Computed values

Compound & Case & Method & Remark & Result \\
\hline
NiSi$_2$(001) contact to Si(001) with aluminum substituted for silicon at the interface & 1.69·10¹⁴ at./cm² & DFT (r2SCAN) & an idealized interface; this method failed its lab check & relative energy E$_{rel}$ on an interior Si lattice site (main interface site taken as zero) 1.68 eV; substitutional impurity energy in the seventh atomic plane of silicon, referenced to the principal interface site 1.56 eV; energy at the substitutional site in the third Si atomic layer relative to the main interface site 1.13 eV; substitutional impurity energy in the first atomic plane of silicon, referenced to the principal interfacial site 0.73 eV; relative energy (Si site in the 2nd atomic layer of NiSi$_2$ vs. main interface site) 0.00 eV; energy at the Si site in bulk NiSi$_2$ relative to the main interface site -0.21 eV \\
Pt$_2$Si(001) contact to Si(001) with carbon substituted for silicon at the interface & 1.69·10¹⁴ at./cm² & hybrid DFT (HSE06) & another sort of site lies lower; the contact is strongly strained; a lone dopant may differ; an idealized interface; the same calculation in r2SCAN failed its lab check & relative energy E$_{rel}$ on an interior Si lattice site (main interface site taken as zero) 0.36 eV; energy at the substitutional site in the third Si atomic layer relative to the main interface site 0.00 eV; energy at the Si site in bulk Pt$_2$Si relative to the main interface site 4.08 eV \\
Te in place of Si at the interface of NiSi(010) on Si(001) & 1.69×10¹⁴ per cm² & hybrid DFT (HSE06) & a nearly equal site gives another shift; this method puts another site lower; a lone dopant may differ; an idealized interface; the same calculation in r2SCAN failed its lab check & relative energy E$_{rel}$ on an interior Si lattice site (main interface site taken as zero) 1.16 eV; energy at the substitutional site in the third Si atomic layer relative to the main interface site 0.42 eV; solute energy relative to the main interface site (Si site, second atomic layer on the Si side) -0.06 eV; energy at the Si site in bulk NiSi relative to the main interface site 1.27 eV \\
NiSi$_2$(110) contact to Si(110) with phosphorus substituted for silicon at the interface & 1.59·10¹⁴ at./cm² & hybrid DFT (HSE06) & a nearly equal site gives another shift; an idealized interface; the same calculation in r2SCAN failed its lab check & relative energy E$_{rel}$ on an interior Si lattice site (main interface site taken as zero) 0.61 eV; energy at the substitutional site in the third Si atomic layer relative to the main interface site 0.30 eV; solute energy relative to the main interface site (Si site, second atomic layer on the Si side) 0.00 eV; substitutional impurity energy in the first atomic plane of silicon, referenced to the principal interfacial site 0.08 eV; energy at the Si site in bulk NiSi$_2$ relative to the main interface site 0.79 eV \\
Cl as an interstitial at the interface of AlN on GaN(0001) & 2.85×10¹⁴ per cm² & DFT (r2SCAN) & - & interstitial site energy in the bulk-like region of GaN, referenced to the main interfacial site 0.21 eV; interfacial interstitial energy relative to the main interface site 0.00 eV; interstitial site energy in the bulk-like region of AlN, referenced to the main interfacial site 0.47 eV \\
indium replacing germanium at the interface between NiGe(101) and Ge(111) & 1.79·10¹⁴ at./cm² & hybrid DFT (HSE06) & an idealized interface; the same calculation in r2SCAN failed its lab check & relative energy E$_{rel}$ on an interior Ge lattice site (main interface site taken as zero) 1.30 eV; energy at the substitutional site in the third Ge atomic layer relative to the main interface site 0.98 eV; energy with respect to the main interfacial site when replacing germanium in the first atomic layer of NiGe 0.00 eV; energy at the Ge site in bulk NiGe relative to the main interface site 0.65 eV \\
Na_i at the Si/Si$_{0.75}$Ge$_{0.25}$(001) heterointerface & 1.66·10¹⁴ at./cm² & hybrid DFT (HSE06) & the alloy is an ordered stand-in & interstitial site energy in the bulk-like region of Si$_{0.75}$Ge$_{0.25}$, referenced to the main interfacial site -0.01 eV; interfacial interstitial energy relative to the main interface site 0.00 eV; E(interstitial in Si interior) − E(main interface site) 0.15 eV \\